DFT results

C$_{5}$H$_{12}$BaCl$_{2}$O$_{11}$P$_{2}$ (C2/m); r²SCAN+rVV10; Cl quadrupolar coupling constant C$_{Q}$ (absolute value) 76.4 MHz; highest Cl NQR frequency 38.2 MHz
CsNa$_{3}$N$_{4}$O$_{12}$ (R32); DFT-r2SCAN; Na quadrupolar coupling constant C$_{Q}$ (absolute value) 0.835 MHz; highest Na NQR frequency 0.463 MHz
CoNi$_{2}$Pt$_{6}$ intermetallic (Fmmm); DFT-r2SCAN; Ni quadrupolar coupling constant C$_{Q}$ (absolute value) 13.9 MHz; highest Ni NQR frequency 6.95 MHz
Sc$_{3}$IrGa$_{2}$Al$_{3}$ intermetallic (P-62m); DFT-r2SCAN; Ga quadrupolar coupling constant C$_{Q}$ (absolute value) 18.7 MHz; highest Ga NQR frequency 9.34 MHz; EFG tensor eigenvalue V$_{zz}$ for Al -2.15 ×10²¹ V/m²; EFG asymmetry parameter η at the Al site 0.60; Al quadrupolar coupling constant C$_{Q}$ (absolute value) 7.62 MHz; highest Al NQR frequency 2.15 MHz
cesium sodium strontium chloride CsNaSr$_{2}$Cl$_{6}$ (R3); r²SCAN+rVV10; Na quadrupolar coupling constant C$_{Q}$ (absolute value) 0.137 MHz; highest Na NQR frequency 0.069 MHz
Th3Bi2N2 (C2/m); r²SCAN+rVV10; N quadrupolar coupling constant C$_{Q}$ (absolute value) 0.420 MHz; highest N NQR frequency 0.326 MHz
CrBiAsO$_{6}$ (C2); r²SCAN+U; Cr quadrupolar coupling constant C$_{Q}$ (absolute value) 24.6 MHz; highest Cr NQR frequency 12.3 MHz; EFG tensor eigenvalue V$_{zz}$ for As 4.16 ×10²¹ V/m²; EFG asymmetry parameter η at the As site 0.24; As quadrupolar coupling constant C$_{Q}$ (absolute value) 31.3 MHz; highest As NQR frequency 15.8 MHz
Sc$_{2}$CoNiGa$_{4}$ intermetallic (Amm2); DFT-r2SCAN; Ni quadrupolar coupling constant C$_{Q}$ (absolute value) 9.35 MHz; highest Ni NQR frequency 4.81 MHz
Rb2LiAlH6 (P-3m1); DFT-r2SCAN; Li quadrupolar coupling constant C$_{Q}$ (absolute value) 0.017 MHz; highest Li NQR frequency 0.008 MHz; EFG tensor eigenvalue V$_{zz}$ for Al -0.75 ×10²¹ V/m²; EFG asymmetry parameter η at the Al site 0.00; Al quadrupolar coupling constant C$_{Q}$ (absolute value) 2.67 MHz; highest Al NQR frequency 0.801 MHz
La$_{2}$ZnGa$_{3}$Al$_{4}$ intermetallic (P-4m2); DFT-r2SCAN; Zn quadrupolar coupling constant C$_{Q}$ (absolute value) 16.1 MHz; highest Zn NQR frequency 4.82 MHz
Al$_{3}$Ir$_{2}$NiZrHf$_{2}$ (Amm2); DFT-r2SCAN; Zr quadrupolar coupling constant C$_{Q}$ (absolute value) 29.0 MHz; highest Zr NQR frequency 8.58 MHz; EFG tensor eigenvalue V$_{zz}$ for Ni 2.81 ×10²¹ V/m²; EFG asymmetry parameter η at the Ni site 0.19; Ni quadrupolar coupling constant C$_{Q}$ (absolute value) 11.0 MHz; highest Ni NQR frequency 5.54 MHz
magnesium rhodium boride Mg$_{2}$Rh$_{5}$B$_{4}$ (Fmmm); DFT-r2SCAN; B quadrupolar coupling constant C$_{Q}$ (absolute value) 0.984 MHz; highest B NQR frequency 0.546 MHz
rubidium scandium gold antimonide RbScAu$_{2}$Sb$_{2}$ (P-3m1); r²SCAN+rVV10; Sc quadrupolar coupling constant C$_{Q}$ (absolute value) 7.11 MHz; highest Sc NQR frequency 1.52 MHz; EFG tensor eigenvalue V$_{zz}$ for Sb -15.6 ×10²¹ V/m²; EFG asymmetry parameter η at the Sb site 0.00; Sb quadrupolar coupling constant C$_{Q}$ (absolute value) 204 MHz; highest Sb NQR frequency 61.3 MHz
hafnium sulfide HfS$_{2}$ (Fd-3m); DFT-r2SCAN; S quadrupolar coupling constant C$_{Q}$ (absolute value) 2.43 MHz; highest S NQR frequency 1.21 MHz
lanthanum nickel aluminum silicide La$_{2}$Ni$_{6}$AlSi (C2/m); DFT-r2SCAN; Al quadrupolar coupling constant C$_{Q}$ (absolute value) 12.4 MHz; highest Al NQR frequency 3.64 MHz; EFG tensor eigenvalue V$_{zz}$ for Si -3.02 ×10²¹ V/m²; EFG asymmetry parameter η at the Si site 0.64
strontium indium aluminum fluoride SrInAlF$_{6}$ (P312); DFT-r2SCAN; In quadrupolar coupling constant C$_{Q}$ (absolute value) 12.5 MHz; highest In NQR frequency 2.09 MHz; EFG tensor eigenvalue V$_{zz}$ for Al 0.165 ×10²¹ V/m²; EFG asymmetry parameter η at the Al site 0.00; Al quadrupolar coupling constant C$_{Q}$ (absolute value) 0.584 MHz; highest Al NQR frequency 0.175 MHz
C10H28ClN5O11S (C2); r²SCAN+rVV10; Cl quadrupolar coupling constant C$_{Q}$ (absolute value) 4.60 MHz; highest Cl NQR frequency 2.31 MHz
potassium lutetium beryllium selenide KLuBeSe$_{3}$ (Cmcm); r²SCAN+rVV10; Lu quadrupolar coupling constant C$_{Q}$ (absolute value) 778 MHz; highest Lu NQR frequency 166 MHz; EFG tensor eigenvalue V$_{zz}$ for Be -0.34 ×10²¹ V/m²; EFG asymmetry parameter η at the Be site 0.57; Be quadrupolar coupling constant C$_{Q}$ (absolute value) 0.433 MHz; highest Be NQR frequency 0.228 MHz
rubidium lithium cerium selenide RbLiCe$_{2}$Se$_{4}$ (Cmcm); r²SCAN+rVV10; Li quadrupolar coupling constant C$_{Q}$ (absolute value) 0.058 MHz; highest Li NQR frequency 0.029 MHz
AlTaCl8 (Cmcm); r²SCAN+rVV10; Ta quadrupolar coupling constant C$_{Q}$ (absolute value) 1891 MHz; highest Ta NQR frequency 395 MHz
Sc$_{2}$MgZnGa$_{2}$ intermetallic (P-6m2); DFT-r2SCAN; Mg quadrupolar coupling constant C$_{Q}$ (absolute value) 10.2 MHz; highest Mg NQR frequency 3.06 MHz; EFG tensor eigenvalue V$_{zz}$ for Zn 4.90 ×10²¹ V/m²; EFG asymmetry parameter η at the Zn site 0.00; Zn quadrupolar coupling constant C$_{Q}$ (absolute value) 14.5 MHz; highest Zn NQR frequency 4.34 MHz
TaRbB$_{2}$O$_{6}$ (Pmn2$_{1}$); DFT-r2SCAN; Ta quadrupolar coupling constant C$_{Q}$ (absolute value) 1331 MHz; highest Ta NQR frequency 283 MHz; EFG tensor eigenvalue V$_{zz}$ for B 2.57 ×10²¹ V/m²; EFG asymmetry parameter η at the B site 0.24; B quadrupolar coupling constant C$_{Q}$ (absolute value) 2.53 MHz; highest B NQR frequency 1.28 MHz
CaOHCl (P6$_{3}$mc); DFT-r2SCAN; O quadrupolar coupling constant C$_{Q}$ (absolute value) 7.34 MHz; highest O NQR frequency 2.20 MHz; EFG tensor eigenvalue V$_{zz}$ for H 4.31 ×10²¹ V/m²; EFG asymmetry parameter η at the H site 0.00; H quadrupolar coupling constant C$_{Q}$ (absolute value) 0.298 MHz; highest H NQR frequency 0.223 MHz
URb$_{2}$SCl$_{5}$ (I4mm); r²SCAN+U; S quadrupolar coupling constant C$_{Q}$ (absolute value) 1.04 MHz; highest S NQR frequency 0.519 MHz